Computed values

Calculations on Ca3AlP3 (space group Cmce) (at 600 K) with r²SCAN yield a frequency below which heat is carried in 100 nm grains (50%) of 60 cm-1 and a frequency below which heat is carried in 100 nm grains (90%) of 168 cm-1.
With TASK, we obtain for Al3B3P4As2 (space group P3m1) a hole mass (harmonic mean over directions) of 0.370 m_e.
Calculations on Hf8Pd3Ag (space group P4/mmm) with r²SCAN yield a wavelength (dip in reflectance) of 420 nm and a reflectance (dip in reflectance) of 51 %.
With r2SCAN with spin–orbit coupling, we obtain for hole-type charge carriers in PbSnTe2 (space group P4/mmm) (remark: The undoped crystal's own electrons and holes change the coefficient by 10 μV/K or more up to 10¹⁹ per cm³ at 300 K, up to 10¹⁹ at 600 K and up to 10²⁰ at 900 K, and the second set's often at heavier doping and lower temperature too. Those values hang on the gap, and on giving electrons and holes the same relaxation time. r2SCAN usually makes a gap too narrow. HSE06 gives these bands a gap of 0.04 eV) a Seebeck coefficient at 300 K (doping 1e+20 per cm³) of 53 μV/K and a Seebeck coefficient at 300 K (doping 1e+21 per cm³) of 41 μV/K.
Calculations on (NH4)2In2B2P4O16(OH)2 (space group P-1) with r²SCAN yield an electrons per atom (filled shells, N 2p) of 4.2, a band centre from the valence band top (filled shells, N 2p) of -6.64 eV, an electrons per atom (filled shells, H 1s) of 0.4, a band centre from the valence band top (filled shells, H 1s) of -6.74 eV, an electrons per atom (filled shells, In 5s) of 0.5 and a band centre from the valence band top (filled shells, In 5s) of -6.20 eV.
With r²SCAN, we obtain for Ta5NbC4 (space group P4/m) (at 6 GPa) a lowest optical phonon at the zone centre (negative if imaginary) of 83.95 cm⁻¹.
Calculations on Co2FeSi (space group Fm-3m) with r²SCAN yield a bulk modulus of 227 GPa.
Calculations on TiNbVW (space group F-43m) (+1.5% biaxial strain in the (001) plane) with r²SCAN yield a density of states within about 0.2 eV of the Fermi level of 1.623 states/eV per atom, a mean Fermi velocity of 3.783 10⁵ m/s, an energy relative to the unstrained cell of 5.520 meV/atom and a mean in-plane stress, positive in tension of 3.640 GPa.
With r²SCAN, we obtain for FrLiSO3·2H2O (space group Cm) an electron effective mass of 0.89 m_e.
With r2SCAN+rVV10, we obtain for cis-diamminedichloridoplatinum(II) an elastic constant (C45) of 0.9 GPa, an elastic constant (C46) of -0.2 GPa and an elastic constant (C56) of -0.8 GPa.
Calculations on the (310) surface of ZrRh3B (space group Pm-3m) with r²SCAN yield a work function of 4.45 eV.
With r2SCAN+rVV10 with HSE06 band edges, we obtain for MgAu(110)/AlN(10-10) (remark: this method failed a lab check: a barrier's change between two metals on one substrate) an electron barrier of 3.05 eV and a hole barrier of 2.59 eV.
With r²SCAN, we obtain for the (0001) surface of LaNi3 (space group R-3m) (terminated by a half layer of Ni over La) a surface energy of 1.07 J/m2.
With r²SCAN, we obtain for ScFe2Ga (space group Pmma) a states at the Fermi level per eV per atom of its element (Sc 3d) of 0.66, a states at the Fermi level per eV per atom of its element (Fe 3d) of 0.49, a states at the Fermi level per eV per atom of its element (Ga 4s) of 0.045 and a states at the Fermi level per eV per atom of its element (Ga 4p) of 0.31.
With r²SCAN, we obtain for La2Ir4GaGe3 (space group P-4m2) a field gradient Vzz (La) of 4.11 ×10²¹ V/m², a field gradient's asymmetry (La) of 0.10, a quadrupole coupling size (La) of 20.5 MHz, a highest NQR line (La) of 4.39 MHz, a field gradient Vzz (Ga) of -2.60 ×10²¹ V/m² and a field gradient's asymmetry (Ga) of 0.00.
Calculations on Ni2Sc2Te5 (space group P21/m) with r2SCAN+rVV10 yield a largest atomic moment of 0.55 μB, a magnetisation of 0.00 T, a size of the spin polarisation at Fermi level of 0.00 % and a lead of parallel spins over the best other order of -9 meV per magnetic atom.